Crystal, Space group, Method, Result
Ca6Pt5Au, Immm, r2SCAN meta-GGA, average Bader volume of Ca 12.7 Å3; average Bader volume of Pt 30.0 Å3; average Bader volume of Au 29.0 Å3
ZrFeIrIn, F-43m, r2SCAN meta-GGA, average Bader volume of Zr 13.2 Å3; average Bader volume of Fe 14.3 Å3; average Bader volume of Ir 23.4 Å3; average Bader volume of In 16.6 Å3
Na3NpSn2Te6, "C2/m, monoclinic", r²SCAN+rVV10, average Bader volume of Na 10.2 Å3; average Bader volume of Np 22.4 Å3; average Bader volume of Sn 24.2 Å3; average Bader volume of Te 46.0 Å3
ScNb2C2, "C2/c, monoclinic", r2SCAN meta-GGA, average Bader volume of Sc 10.3 Å3; average Bader volume of Nb 16.1 Å3; average Bader volume of C 13.2 Å3
CoVO3, "P-1, triclinic", r²SCAN+U, average Bader volume of Co 9.0 Å3; average Bader volume of V 7.0 Å3; average Bader volume of O 11.4 Å3
ScCo2RuB, "P4/mmm, tetragonal", r2SCAN meta-GGA, average Bader volume of Sc 10.0 Å3; average Bader volume of Co 13.2 Å3; average Bader volume of Ru 17.9 Å3; average Bader volume of B 7.4 Å3
Rb7Au5H2, "Immm, orthorhombic", r2SCAN meta-GGA, average Bader volume of Rb 29.7 Å3; average Bader volume of Au 46.2 Å3; average Bader volume of H 10.5 Å3
CsCl-type HfOs, -, r2SCAN meta-GGA, average Bader volume of Hf 12.0 Å3; average Bader volume of Os 22.1 Å3
Na3Np2HfS6, "C2/m, monoclinic", r2SCAN meta-GGA, average Bader volume of Na 9.2 Å3; average Bader volume of Np 21.0 Å3; average Bader volume of Hf 13.2 Å3; average Bader volume of S 30.7 Å3
Hf3Cu6Ga5, Immm, r2SCAN meta-GGA, average Bader volume of Hf 14.7 Å3; average Bader volume of Cu 13.9 Å3; average Bader volume of Ga 15.8 Å3
Pb2HgO2IBr, Cm, r²SCAN+rVV10, average Bader volume of Pb 24.0 Å3; average Bader volume of Hg 21.5 Å3; average Bader volume of O 13.6 Å3; average Bader volume of I 40.2 Å3; average Bader volume of Br 34.0 Å3
Ca3AgC, P-1, r2SCAN meta-GGA, average Bader volume of Ca 22.9 Å3; average Bader volume of Ag 50.2 Å3; average Bader volume of C 19.9 Å3